DFT results

Fe2CaTe4 in Imma by MACE-MPA-0 (machine-learned potential) (remark: doubtful: it relaxed to a cell whose proportions differ from the given one's by over 8%) → unit cell volume 797.2 Å³, number of formula units Z 4
PdNi2 in P-3m1 by MEAM (force field) → unit cell volume (3 atoms) 37.44 Å³
InPtMg2Sr in I4mm by PET-OMat-S (machine-learned potential) → unit cell volume (Z = 2) 252.6 Å³, volume per atom 25.26 Å³
ordered Ta0.75Nb0.25AsS in Pm by HSE03 → unit cell volume (12 atoms) 212.6 Å³